Calculations on V2CoNiSi2 in P-4m2 (-1% biaxial strain in the (001) plane) with PBEsol yield a density of states within about 0.2 eV of the Fermi energy of 1.073 states/eV per atom, a largest single-site spin moment (m_max) of 0.127 Bohr magnetons, an E(ε) − E(0) of 2.816 meV atom⁻¹ and a mean in-plane stress (negative in compression) of -3.371 GPa.
With SOGGA, we obtain for TaNbIn in I4mm a density of states within about 0.2 eV of the Fermi energy of 0.748 states/eV per atom and an average Fermi velocity of 3.644 10⁵ m/s.
With HISS, we obtain for tetragonal V₃Cr in P4/mmm a density of states within about 0.2 eV of the Fermi energy of 0.814 states/eV per atom and an average Fermi velocity of 4.785 10⁵ m/s.
Calculations on tetragonal TaCo₆Cu in P4/mmm with vdW-DF-cx yield a density of states within about 0.2 eV of the Fermi energy of 1.062 states/eV per atom, a spin polarization near E_F of -78.43 % and a largest single-site spin moment (m_max) of 1.689 Bohr magnetons.